Formula & Symmetry & Theory & Unit cell volume [Å³] & Number of formula units Z \\
\hline
Ti5HfSb2 & P-4m2 & PET-OMat-S (machine-learned potential) & 147.6 & 1 \\
Ni2MoS5 & P63/mmc & r2SCAN+rVV10 & 263.2 & 2 \\